First-principles data

Task: estimate the PET-MAD, anharmonic (SCPH), on a structure that the potential relaxed and DFT didn't result for Sr3ZnON2 in P4/mmm (temperature: 600).
Answer: vibrational entropy at 600 K from SCPH with a machine-learning potential 306.6 J/(mol K), SCPH stabilisation temperature with a machine-learned force field 0.0 K and σ^A (600 K, SCPH, MLIP, no zero-point motion) 0.30